- Lu₆O₁₂Ru (#148), at 600 K: DFT-r2SCAN (remark: metallic, and in good metals electrons carry most of the heat; the lattice part leaves out scattering by electrons, so may be too high) lattice thermal conductivity along the a axis within a single 100 nm grain 1.4 W m-1 K-1, intragrain lattice thermal conductivity along b for a grain size of 100 nm 1.4 W m-1 K-1, c-axis lattice thermal conductivity of a single 100 nm grain 1.6 W m-1 K-1
- zinc(II) carbonate (#62), at 300 K: DFT-r2SCAN lattice thermal conductivity along the a axis within a single 100 nm grain 2.6 W m-1 K-1, intragrain lattice thermal conductivity along b for a grain size of 100 nm 2.6 W m-1 K-1, c-axis lattice thermal conductivity of a single 100 nm grain 2.6 W m-1 K-1
- α-manganese(III) oxide hydroxide, at 600 K: r²SCAN+U lattice thermal conductivity along the a axis within a single 100 nm grain 2.5 W m-1 K-1, intragrain lattice thermal conductivity along b for a grain size of 100 nm 16 W m-1 K-1, c-axis lattice thermal conductivity of a single 100 nm grain 3.8 W m-1 K-1
- Ba2In2O5 (Pmm2), at 300 K: DFT-r2SCAN lattice thermal conductivity along the a axis within a single 100 nm grain 2.4 W m-1 K-1, intragrain lattice thermal conductivity along b for a grain size of 100 nm 1.7 W m-1 K-1, c-axis lattice thermal conductivity of a single 100 nm grain 1.6 W m-1 K-1
- LiNSr (#131), at 300 K: DFT-r2SCAN lattice thermal conductivity along the a axis within a single 100 nm grain 10 W m-1 K-1, intragrain lattice thermal conductivity along b for a grain size of 100 nm 10 W m-1 K-1, c-axis lattice thermal conductivity of a single 100 nm grain 5.3 W m-1 K-1
- orthorhombic silicon(IV) sulfide, at 300 K: r²SCAN+rVV10 lattice thermal conductivity along the a axis within a single 100 nm grain 0.94 W m-1 K-1, intragrain lattice thermal conductivity along b for a grain size of 100 nm 1.1 W m-1 K-1, c-axis lattice thermal conductivity of a single 100 nm grain 26 W m-1 K-1
- lithium indium double tungstate (#15), at 300 K: DFT-r2SCAN lattice thermal conductivity along the a axis within a single 100 nm grain 2.6 W m-1 K-1, intragrain lattice thermal conductivity along b for a grain size of 100 nm 1.9 W m-1 K-1, c-axis lattice thermal conductivity of a single 100 nm grain 4.1 W m-1 K-1
- SrCdAsH (P63mc), at 300 K: DFT-r2SCAN lattice thermal conductivity along the a axis within a single 100 nm grain 2.4 W m-1 K-1, intragrain lattice thermal conductivity along b for a grain size of 100 nm 2.4 W m-1 K-1, c-axis lattice thermal conductivity of a single 100 nm grain 1.6 W m-1 K-1
- NdSe₂Tl (#166), at 300 K: r²SCAN+rVV10 lattice thermal conductivity along the a axis within a single 100 nm grain 1.4 W m-1 K-1, intragrain lattice thermal conductivity along b for a grain size of 100 nm 1.4 W m-1 K-1, c-axis lattice thermal conductivity of a single 100 nm grain 0.76 W m-1 K-1
- BiO₈V₂Y (#119), at 300 K: DFT-r2SCAN lattice thermal conductivity along the a axis within a single 100 nm grain 2.2 W m-1 K-1, intragrain lattice thermal conductivity along b for a grain size of 100 nm 2.2 W m-1 K-1, c-axis lattice thermal conductivity of a single 100 nm grain 3.3 W m-1 K-1
- Ca₂HfO₄ (#55), at 300 K: DFT-r2SCAN lattice thermal conductivity along the a axis within a single 100 nm grain 4.2 W m-1 K-1, intragrain lattice thermal conductivity along b for a grain size of 100 nm 3.9 W m-1 K-1, c-axis lattice thermal conductivity of a single 100 nm grain 10 W m-1 K-1
- Cs2Pt3Se4 (Fmmm), at 300 K: r²SCAN+rVV10 lattice thermal conductivity along the a axis within a single 100 nm grain 2.2 W m-1 K-1, intragrain lattice thermal conductivity along b for a grain size of 100 nm 2.1 W m-1 K-1, c-axis lattice thermal conductivity of a single 100 nm grain 0.35 W m-1 K-1